| Compound | Space group | Case | Theory | Remark | Result |
|---|---|---|---|---|---|
| Ca2Ni3Ge | R-3m | - | DFT (r2SCAN) | - | optical absorption per unit volume of a small spherical particle in water between 400 and 700 nm 28 μm²/μm³; optical absorption per unit volume of a small spherical particle in water between 700 and 1350 nm 4.6 μm²/μm³ |
| calcium metagermanate (CaGeO₃) | No. 88 | vacancy on the calcium sublattice (V_Ca), site 16f at 0.12 0.0 0.25 | r²SCAN with HSE06 band edges | further charges may be stable | zero-phonon line (ZPL) for electron capture at q = -1 2.48 eV; reorganization energy for electron capture by the q = -1 defect 1.18 eV; mean energy of the phonons coupled to electron capture by a center of charge -1 59 meV; HR factor S, lower limit (e⁻ capture, charge state -1) 19.9; classical energy barrier to non-radiative electron capture by the defect in charge state -1 0.36 eV; PL peak position for radiative electron capture by the -1 charge state 1.30 eV |
| Sc₂RuP | No. 38 | - | DFT (r2SCAN) | - | real part of the dielectric function at 633 nm 2.2; absorptive part ε2 of the complex permittivity for 633 nm light 25 |
| HgZnCdSe3 | Cc | -2% uniaxial strain along [010] | hybrid DFT (HSE06) | - | calculated electronic band gap 1.09 eV |
| GdV₂O₄ | No. 62 | - | hybrid DFT (HSE06) | - | magnetic moment 0.00 Bohr magnetons per atom |
| Na₃AuIn₃O₈ | No. 12 | - | hybrid DFT (HSE06) | - | calculated electronic band gap 1.72 eV |
| LiSn2IBr4 | C2/m | - | r²SCAN+rVV10 | - | ΔE(VB1–VB2) 0.24 eV |
| C2/m Ga2O3(100) on Pbam PbZrO3(001) | - | - | r²SCAN+rVV10 | - | work of separation (WoS) 1.68 J/m^2; smallest cross-interface atomic separation 1.96 Å; interface dipole potential 1.17 eV |
| Ta₂Ru₅B₂P | No. 127 | - | DFT (r2SCAN) | - | CIE 1976 lightness 77; redness (a*) 0.00; CIELAB yellow-blue coordinate b* 0.00; C* value in CIELAB color space 0.00 |
| ZrTaMo2Ge2 | P4mm | - | r²SCAN-L | - | cell volume per atom 17.0 Å³ per atom |
| CsRbPaO₄ | No. 107 | - | DFT (r2SCAN) | - | density of states at the Fermi level 0.23 per eV per atom |
| samarium metaborate (SmB₃O₆) | No. 15 | - | DFT (r2SCAN) | - | electron Fröhlich parameter αe 5.29; polaron binding energy E_pol (electron) 417 meV; hole–LO-phonon Fröhlich coupling αh 4.63; hole-polaron binding energy Eb 356 meV; mean energy of the longitudinal polar phonons 72 meV |
| ε-Au₃In(001) surface | - | outermost layer AuIn, subsurface 2 Au | DFT (r2SCAN) | - | surface energy σ 0.64 J/m^2 |
| Rb₂AgBr₃ | No. 62 | - | r²SCAN+rVV10 | - | root mean square displacement (RMSD) of Rb along the crystallographic a axis at 298 K 0.171 Å; b-axis RMS displacement of Rb at 298 K 0.162 Å; rms thermal displacement of Rb atoms parallel to c at 298 K 0.170 Å; root mean square displacement (RMSD) of Ag along the crystallographic a axis at 298 K 0.187 Å; b-axis RMS displacement of Ag at 298 K 0.186 Å; rms thermal displacement of Ag atoms parallel to c at 298 K 0.192 Å |
| BaGeN₂ | No. 122 | - | r²SCAN shifted to the HSE06 gap | - | direct-transition absorption onset at α = 1 × 10⁴ cm⁻¹ 4.06 eV; calculated absorption edge offset above Eg 0.38 eV; direct-transition absorption onset at α = 10 × 10⁴ cm⁻¹ 4.33 eV; 589 nm absorption coefficient due to k-conserving transitions 0.00 per μm; ideal solar conversion efficiency of a 0.5 micron thick PV cell without phonon-assisted absorption 0.0 % |
| Tl₂CeI₆ | No. 148 | - | r²SCAN+rVV10 | - | energy above the hull (EAH) 44 meV/atom; E_coh 3.02 eV atom⁻¹; calculated density 5.61 g cm⁻³; E_form (SOC) -1.003 eV atom⁻¹ |
| CuCoAs₂O₇ | No. 1 | - | r²SCAN+U | Some of its fitted couplings may be false, so none of these values can be relied on | antiferromagnetic ordering temperature 46 K; MFA critical temperature Tc 74 K; Curie–Weiss θ -54 K; magnon energy bandwidth 46 meV; highest magnon speed 6.0 km/s; lowest magnon velocity 2.8 km/s |
| beta-calcium tetraborate | - | - | DFT (r2SCAN) | - | root mean square displacement (RMSD) of Ca along the crystallographic a axis at 298 K 0.091 Å; b-axis RMS displacement of Ca at 298 K 0.104 Å; rms thermal displacement of Ca atoms parallel to c at 298 K 0.085 Å; root mean square displacement (RMSD) of B along the crystallographic a axis at 298 K 0.058 Å; b-axis RMS displacement of B at 298 K 0.059 Å; rms thermal displacement of B atoms parallel to c at 298 K 0.058 Å |
| ScFeAl | No. 74 | - | DFT (r2SCAN) | - | 3d-projected electron count per Sc site in the occupied bands 1.9; occupied Sc 3d band centre relative to EF -1.61 eV; 3d-projected electron count per Fe site in the occupied bands 6.8; occupied Fe 3d band centre relative to EF -2.32 eV; 3p-projected electron count per Al site in the occupied bands 2.7; occupied Al 3p band centre relative to EF -2.90 eV |
| Mn2Fe3Nb(PO4)6 | R3 | - | r²SCAN+U | - | magnetic moment 0.14 Bohr magnetons per atom |
| P63/mmc Zr(10-10) on P63/mmc YSF(0001) | - | - | r²SCAN+rVV10 | - | smallest cross-interface atomic separation 2.07 Å; interface dipole potential -0.54 eV |
| Bi₂CoO₆ | No. 136 | - | r²SCAN+U | - | Bi 6s PDOS at EF (states/eV/Bi atom) 0.010; Bi 6p PDOS at EF (states/eV/Bi atom) 0.004; Co 3d PDOS at EF (states/eV/Co atom) 0.75; O 2p PDOS at EF (states/eV/O atom) 0.071 |
| Sc₂Ge₁.₅Si₀.₅O₇ | No. 12 | randomly mixed alloy | DFT (r2SCAN) | - | cell volume per atom 12.2 Å³ per atom |
| CuAu₃(111)/SrMg₂Sb₂(0001) Schottky contact | - | - | r²SCAN+rVV10 with HSE06 band edges | this method failed a lab check: a barrier's change between two metals on one substrate | electron barrier height 0.77 eV; hole barrier height 0.52 eV |
| ScNbFe₂ | No. 123 | - | DFT (r2SCAN) | - | interband part of Im ε(ω) at a photon energy of 0.5 eV 35; interband part of Im ε(ω) at a photon energy of 0.75 eV 36; interband part of Im ε(ω) at a photon energy of 1 eV 41; interband part of Im ε(ω) at a photon energy of 1.25 eV 41; interband part of Im ε(ω) at a photon energy of 1.5 eV 39; interband part of Im ε(ω) at a photon energy of 2 eV 24 |
| C12H12Br2CdN2O2 | P-1 | electrons | HSE06 with spin–orbit coupling | - | largest ratio of power factor to scattering time at 300 K 5.8 ×10¹⁰ W/(m K² s); largest ratio of power factor to scattering time at 600 K 9.0 ×10¹⁰ W/(m K² s); largest ratio of power factor to scattering time at 900 K 10 ×10¹⁰ W/(m K² s) |
| Tl2U3O8(TeO3)2 | P-1 | - | DFT (r2SCAN) | - | 2p-projected electron count per O site in the occupied bands 4.6; occupied O 2p band center relative to the valence band maximum -2.42 eV |
| RbNiAsCl₆ | No. 149 | - | r²SCAN+U+rVV10 shifted to the HSE06 gap | - | ordinary refractive index at 589 nm 1.98; nc(589 nm) 1.93 |
| CuAsTeSe(102) surface | No. 11 | - | DFT (r2SCAN) | - | work function φ 4.56 eV |
| TaNb₂Hg₆In₃ | No. 65 | - | PET-OMAD-S (machine-learned potential) | without LO-TO splitting | highest-frequency Γ mode without LO–TO splitting 196 1/cm |
| GaAl(PO₄)₂ | No. 5 | - | DFT (r2SCAN) | - | bulk-to-shear modulus ratio 0.56; longitudinal wave velocity 4.32 km/s; S-wave velocity VS 3.14 km/s; Debye velocity 3.39 km/s; Debye temperature TD 416 K; minimum lattice contribution to the thermal conductivity 1.0 W m-1 K-1 |
| Li₄Gd₃Si₄ | No. 71 | - | DFT (r2SCAN) | - | formation energy per atom -0.58 eV atom⁻¹ |